DFT results

formula  space group  functional  remark  result
rhombohedral Al3CoW2  R-3m, No. 166  PET-OMAD-S (machine-learned potential)  -  unit cell volume (hexagonal axes, Z = 3) 242.0 Å³
monoclinic PdLaSr  C2/m, No. 12  DFT (r2SCAN)  -  unit cell volume 406.7 Å³; number of formula units Z 4
trigonal Bi2SbTe2S  P-3m1, No. 164  DFT (LDA)  -  unit cell volume 171.1 Å³; number of atoms in the cell 6; volume per atom 28.52 Å³
orthorhombic SnPd2Mg2  Immm, No. 71  hybrid DFT (HSE06)  -  unit cell volume (Z = 2) 187.6 Å³
orthorhombic HgAuCs2  Amm2, No. 38  DFT (r2SCAN)  -  unit cell volume (Z = 2) 356.6 Å³
Zr6MoW3  Amm2  DFT-PBEsol  doubtful: it relaxed to a cell whose proportions differ from the given one's by over 8%  unit cell volume (20 atoms) 380.7 Å³
triclinic GaInS3  P1, No. 1  r2SCAN+rVV10  -  unit cell volume 569.5 Å³; number of formula units Z 5; volume per atom 22.78 Å³
orthorhombic Cu4Ca3Si4  Immm, No. 71  DFT (r2SCAN)  -  unit cell volume 378.6 Å³; number of atoms in the cell 22; volume per atom 17.21 Å³
trigonal AlBiPAs  P3m1, No. 156  TPSS  -  unit cell volume 112.2 Å³; number of formula units Z 1; volume per atom 28.05 Å³
Cu2WCl6  P21/c  DFT (r2SCAN)  -  unit cell volume 406.4 Å³; number of formula units Z 2
TiPd4Sn  C2/m  DFT (r2SCAN)  -  unit cell volume 188.8 Å³; number of formula units Z 2
rhombohedral Sn4CdS2Se3  R3m, No. 160  r2SCAN50  -  unit cell volume (hexagonal axes) 1055 Å³; number of formula units Z 3
tetragonal MgNi12Si3  P4/mmm, No. 123  DFT (r2SCAN)  -  unit cell volume 171.4 Å³; number of formula units Z 1
rhombohedral Bi  -  PET-OMAD-S (machine-learned potential)  -  unit cell volume (hexagonal axes) 206.5 Å³; number of atoms in the cell 6; volume per atom 34.41 Å³
tetragonal CdSrRb2Sb2  P-4m2, No. 115  MS2  -  unit cell volume 232.9 Å³; number of atoms in the cell 6; volume per atom 38.82 Å³
cubic AlIrHfCa  F-43m, No. 216  PET-OMat-S (machine-learned potential)  -  unit cell volume (16 atoms) 291.2 Å³
orthorhombic AlCuMg  Imma, No. 74  AM05  -  unit cell volume 186.8 Å³; number of formula units Z 4
tetragonal CuNa2Te2  I4/mmm, No. 139  r2SCAN+rVV10  -  unit cell volume (20 atoms) 520.6 Å³
monoclinic InAu2  C2/m, No. 12  MACE-MPA-0 (machine-learned potential)  -  unit cell volume 240.3 Å³; number of atoms in the cell 12
trigonal ZnMgPbF6  P-31c, No. 163  DFT (r2SCAN)  -  unit cell volume 255.1 Å³; number of formula units Z 2; volume per atom 14.17 Å³
rhombohedral ZnPbTe2  R-3m, No. 166  DFT-PBE  -  unit cell volume (hexagonal axes) 351.8 Å³; number of formula units Z 3
L12 PdCu3  Pm-3m  DFT-PBE  -  unit cell volume (4 atoms) 51.48 Å³
orthorhombic AlGaInP3  Pmm2, No. 25  PET-OMat-S (machine-learned potential)  -  unit cell volume (12 atoms) 271.0 Å³; volume per atom 22.58 Å³
monoclinic CrCuO2  C2/m, No. 12  DFT-PBE  -  unit cell volume 88.59 Å³; number of atoms in the cell 8